Crystal, Symmetry, Method, Remark, "E_onset (direct absorption, α = 1/μm) [eV]", Computed blueshift of the absorption onset from the bandgap [eV], "E_onset (direct absorption, α = 10/μm) [eV]", Optical absorption coefficient for vertical transitions at a wavelength of 589 nm [per μm], Maximum theoretical PV efficiency for a 0.5-micrometer-thick absorber (direct absorption only) [%]
K3La3HfS8, "R-3m, No. 166", r2SCAN+rVV10 shifted to the HSE06 gap, -, 3.25, 0.23, 3.66, 0.00, 2.7
C22H24N2O6S, P1, r2SCAN+rVV10 shifted to the HSE06 gap, -, 3.34, 0.02, 3.35, 0.00, 1.4
chervetite (Pb2V2O7), -, r2SCAN shifted to the HSE06 gap, -, 4.11, 0.04, 4.27, 0.00, 0.0
BaGeSiS4, "P2_1/m, No. 11", r2SCAN+rVV10 shifted to the HSE06 gap, -, 3.65, 0.25, 4.03, 0.00, 0.8
V3OF11, "P2_1, No. 4", r2SCAN+U+rVV10 shifted to the HSE06 gap, -, 3.59, 0.03, 4.12, 0.00, 0.9
C15H16ClCuN3O2, "P-1, No. 2", r2SCAN+rVV10 shifted to the HSE06 gap, -, 3.06, 0.10, 3.33, 0.00, 4.0
K3MgBr5, "I4/mcm, No. 140", r2SCAN+rVV10 shifted to the HSE06 gap, -, 5.11, 0.32, 6.36, 0.00, 0.0
FeOF, "P2_1/c, No. 14", r2SCAN+U shifted to the HSE06 gap, -, 3.94, 0.04, 4.06, 0.00, 0.1
LiMnCl3, "R-3, No. 148", r2SCAN+U shifted to the HSE06 gap, -, 5.53, 0.31, 6.44, 0.00, 0.0
LaPO4, I41/a, r2SCAN shifted to the HSE06 gap, -, 7.00, 0.13, 7.21, 0.00, 0.0
C12H32Er2O22, "P-1, No. 2", r2SCAN+rVV10 shifted to the HSE06 gap, 4f levels left out, 7.16, 0.18, 7.51, 0.00, 0.0
PuTa3O10, "Fddd, No. 70", r2SCAN shifted to the HSE06 gap, -, 4.40, 0.13, 6.20, 0.00, 0.0
MnGa2Cl8, "C2/m, No. 12", r2SCAN+U+rVV10 shifted to the HSE06 gap, -, 5.40, 0.45, 6.01, 0.00, 0.0
C23H16S, "P-1, No. 2", r2SCAN+rVV10 shifted to the HSE06 gap, -, 3.04, 0.00, 3.17, 0.00, 4.1
Na2CuMnF8, C2/m, r2SCAN+U shifted to the HSE06 gap, -, 4.40, 0.10, 4.46, 0.00, 0.0
ordered Rb0.5Na0.5At, "R-3m, No. 166", r2SCAN shifted to the HSE06 gap+SOC, -, 2.78, 0.02, 4.10, 0.00, 7.2
Tl2PdF4, "I4/mmm, No. 139", r2SCAN shifted to the HSE06 gap, -, 3.51, 0.19, 3.54, 0.00, 1.1
Ba3CaU2O9, "P-3m1, No. 164", r2SCAN+U shifted to the HSE06 gap, -, 5.23, 1.40, 5.51, 0.00, 0.1
C13H14F3NO3, "P2_1, No. 4", r2SCAN+rVV10 shifted to the HSE06 gap, -, 4.86, 0.02, 5.09, 0.00, 0.0
Na2CaTiO4, "I-42m, No. 121", r2SCAN shifted to the HSE06 gap, -, 5.90, 0.56, 6.50, 0.00, 0.0
CsZnI3, "Cmc2_1, No. 36", r2SCAN+rVV10 shifted to the HSE06 gap, -, 4.14, 0.06, 4.49, 0.00, 0.0
KNaPuCl6, "P-31c, No. 163", r2SCAN+rVV10 shifted to the HSE06 gap, -, 2.98, 0.10, 4.10, 0.00, 2.2
C12H14AgF6N6P, "C2/c, No. 15", r2SCAN+rVV10 shifted to the HSE06 gap, -, 3.11, 0.06, 3.36, 0.00, 3.2
KCuHfF7, "Cmcm, No. 63", r2SCAN shifted to the HSE06 gap, -, 5.03, 0.01, 6.11, 0.00, 0.0
AgMgCrF6, "P-31c, No. 163", r2SCAN+U shifted to the HSE06 gap, -, 5.03, 0.04, 5.13, 0.00, 0.0
C12H11Br2NO4, "P-1, No. 2", r2SCAN+rVV10 shifted to the HSE06 gap, -, 4.34, 0.08, 4.41, 0.00, 0.0
C11H18N4O5SZn, "P-1, No. 2", r2SCAN+rVV10 shifted to the HSE06 gap, -, 5.64, 0.22, 5.84, 0.00, 0.0
Eu2B5O9(OH)·H2O, "P1, No. 1", r2SCAN shifted to the HSE06 gap, -, 3.90, 0.81, 4.31, 0.00, 1.0
LiVO2(TeO3), "P2_12_12_1, No. 19", r2SCAN shifted to the HSE06 gap, -, 4.09, 0.07, 4.20, 0.00, 0.0
BeInAlS4, I-4, r2SCAN shifted to the HSE06 gap, -, 3.48, 0.05, 4.22, 0.00, 1.3
RbHgIF2, "P2_1/m, No. 11", r2SCAN shifted to the HSE06 gap+SOC, -, 3.26, 0.22, 4.28, 0.00, 2.7
RbHgAsCl6, "P312, No. 149", r2SCAN+rVV10 shifted to the HSE06 gap, -, 4.10, 0.32, 4.63, 0.00, 0.0